Simulation summary

Calculations on hole transport in hexagonal BaZnPb (P63/mmc) with r2SCAN+SOC (remark: The undoped crystal's own electrons and holes change the coefficient by 10 μV/K or more up to 10²⁰ per cm³ at 300 K, up to 10²⁰ at 600 K and up to 10²¹ at 900 K, and the second set's often at heavier doping and lower temperature too. Those values, of which some even have their sign reversed, hang on the overlap, and on giving electrons and holes the same relaxation time. r2SCAN can close a real gap) yield a thermopower S with 1e+18 carriers/cm³ at 900 K of -53 μV/K, a thermopower S with 1e+19 carriers/cm³ at 900 K of -52 μV/K, a thermopower S with 1e+20 carriers/cm³ at 900 K of -43 μV/K and a thermopower S with 1e+21 carriers/cm³ at 900 K of 46 μV/K.
With r2SCAN+SOC, we obtain for holes in SnGeTe2 (R3m) (remark: The undoped crystal's own electrons and holes change the coefficient by 10 μV/K or more up to 10¹⁹ per cm³ at 300 K, up to 10²⁰ at 600 K and up to 10²⁰ at 900 K, and the second set's often at heavier doping and lower temperature too. Those values, of which some even have their sign reversed, hang on the overlap, and on giving electrons and holes the same relaxation time. r2SCAN can close a real gap. HSE06 gives these bands a gap of 0.05 eV) a thermopower S with 1e+18 carriers/cm³ at 900 K of -90 μV/K, a thermopower S with 1e+19 carriers/cm³ at 900 K of -83 μV/K and a thermopower S with 1e+21 carriers/cm³ at 900 K of 52 μV/K.
Calculations on negative charge carriers (e⁻) in trigonal SrSiTeO6 (P312) with HSE06+SOC yield a thermopower S with 1e+18 carriers/cm³ at 900 K of -564 μV/K, a thermopower S with 1e+19 carriers/cm³ at 900 K of -367 μV/K, a thermopower S with 1e+20 carriers/cm³ at 900 K of -181 μV/K and a thermopower S with 1e+21 carriers/cm³ at 900 K of -56 μV/K.
With HSE06+SOC, we obtain for hole transport in monoclinic Rb2Hg2PdCl8 (C2/m) a thermopower S with 1e+18 carriers/cm³ at 900 K of 747 μV/K, a thermopower S with 1e+19 carriers/cm³ at 900 K of 549 μV/K, a thermopower S with 1e+20 carriers/cm³ at 900 K of 350 μV/K and a thermopower S with 1e+21 carriers/cm³ at 900 K of 145 μV/K.
With r2SCAN+SOC, we obtain for hole transport in triclinic BiAlBr6 (P-1) a thermopower S with 1e+18 carriers/cm³ at 900 K of 773 μV/K, a thermopower S with 1e+19 carriers/cm³ at 900 K of 575 μV/K, a thermopower S with 1e+20 carriers/cm³ at 900 K of 377 μV/K and a thermopower S with 1e+21 carriers/cm³ at 900 K of 179 μV/K.
With HSE06+SOC, we obtain for hole transport in monoclinic V2O5 (C2/m) a thermopower S with 1e+18 carriers/cm³ at 900 K of 851 μV/K, a thermopower S with 1e+19 carriers/cm³ at 900 K of 653 μV/K, a thermopower S with 1e+20 carriers/cm³ at 900 K of 454 μV/K and a thermopower S with 1e+21 carriers/cm³ at 900 K of 257 μV/K.
With HSE06+SOC, we obtain for negative charge carriers (e⁻) in tetragonal ordered Hf0.5Ti0.5O2 (I41md) a thermopower S with 1e+18 carriers/cm³ at 900 K of -868 μV/K, a thermopower S with 1e+19 carriers/cm³ at 900 K of -670 μV/K, a thermopower S with 1e+20 carriers/cm³ at 900 K of -471 μV/K and a thermopower S with 1e+21 carriers/cm³ at 900 K of -273 μV/K.
With r2SCAN+SOC, we obtain for negative charge carriers (e⁻) in tetragonal SrCuSF (P4/nmm) a thermopower S with 1e+18 carriers/cm³ at 900 K of -511 μV/K, a thermopower S with 1e+19 carriers/cm³ at 900 K of -316 μV/K and a thermopower S with 1e+20 carriers/cm³ at 900 K of -141 μV/K.
Calculations on electrons in LaHO (P4/nmm) with r2SCAN+SOC yield a thermopower S with 1e+18 carriers/cm³ at 900 K of -613 μV/K, a thermopower S with 1e+19 carriers/cm³ at 900 K of -416 μV/K, a thermopower S with 1e+20 carriers/cm³ at 900 K of -232 μV/K and a thermopower S with 1e+21 carriers/cm³ at 900 K of -112 μV/K.
Calculations on negative charge carriers (e⁻) in rhombohedral KPt2Se3 (R-3m) with r2SCAN+SOC (remark: The undoped crystal's own electrons and holes change the coefficient by 10 μV/K or more up to 10¹⁸ per cm³ at 900 K, and the second set's often at heavier doping and lower temperature too. Those values hang on the gap, and on giving electrons and holes the same relaxation time. r2SCAN usually makes a gap too narrow. HSE06 gives these bands a gap of 1.44 eV) yield a thermopower S with 1e+18 carriers/cm³ at 900 K of -501 μV/K, a thermopower S with 1e+19 carriers/cm³ at 900 K of -425 μV/K, a thermopower S with 1e+20 carriers/cm³ at 900 K of -236 μV/K and a thermopower S with 1e+21 carriers/cm³ at 900 K of -89 μV/K.